First-principles data

As measured, unstrained AlN (zincblende, F-43m) has a band gap of 5.4 eV (0 K). When cubic aluminum nitride (#216) (under biaxial strain of -1.5% in the (001) plane) is calculated with TASK, the calculated bandgap is 4.53 eV.
When monoclinic K2Mg3S4 (#13) is calculated with HSE06, the calculated bandgap is 4.21 eV.
We ran GW (G₀W₀@r2SCAN) on CaFeSi2O6 (C2/c) and found that its calculated bandgap is 3.12 eV.
We ran HSE06+D3 on trigonal Pt2S3Se3Ti (#156) and found that its calculated bandgap is 0.76 eV.
When monoclinic LiRb3Se6U2 (#12) is calculated with r2SCAN+rVV10, the calculated bandgap is 0.00 eV.
When the rhombohedral In3Te2 (11-20) surface (#166) (t_film = 6.5 Å) is calculated with HISS, the calculated bandgap is 0.00 eV.
In experiments on GaGd4S9Sb (Aea2), the band gap is 2.41 eV (orthorhombic). We ran HISS on orthorhombic GaGd4S9Sb (#41) (r2SCAN-optimized structure) and found that its calculated bandgap is 3.51 eV.
When tetragonal InRuZr2 (#123) (pressure: 16 GPa) is calculated with HSE06, the calculated bandgap is 0.00 eV.